| formula | symmetry | method | result |
|---|---|---|---|
| Ag9 Au1 | P4/m, tetragonal | SevenNet-0 (machine-learned potential) | unit-cell volume 180.9 Å³; number of atoms in the cell 10 |
| ordered NbS$_{1.5}$Te$_{0.5}$ | P3m1, trigonal | r2SCAN+rVV10 | volume of the unit cell (6 atoms) 128.1 Å³ |
| As1 Ga2 In2 P3 | R3m, rhombohedral | r2SCAN | cell volume V (hexagonal axes) 566.1 Å³; number of formula units Z 3 |
| Al1 I4 Na1 | Pnma, orthorhombic | r2SCAN+rVV10 | volume of the conventional unit cell (Z = 4) 950.6 Å³ |
| half-Heusler LuPtBi | F-43m | SCAN | cell volume V (Z = 4) 283.2 Å³ |
| Co2 Ni1 Pd1 | I$\bar{4}$m2, tetragonal | PET-OMat-S (machine-learned potential) | volume of the conventional unit cell 96.52 Å³; number of formula units Z 2 |
| Ag1 Bi1 Cs2 | Cmcm, orthorhombic | r2SCAN | conventional cell volume (Z = 4) 711.5 Å³ |
| Al1 Ga1 In2 Se4 | C2, monoclinic | HSE06 | volume of the unit cell 457.8 Å³; number of formula units Z 2 |
| Mg1 Ru2 Te5 | Imm2, orthorhombic | r2SCAN+rVV10 | unit cell volume 381.8 Å³; number of formula units Z 2 |
| Bi1 Ga1 Zr5 | Pnma, orthorhombic | r2SCAN | unit-cell volume (28 atoms) 634.2 Å³ |
| delafossite CuInO2 | R-3m | PBE | volume of the unit cell (hexagonal axes, 12 atoms) 171.3 Å³ |
| Ti3InN4 | Pm-3m | r2SCAN | cell volume 83.25 Å³; number of atoms in the cell 8 |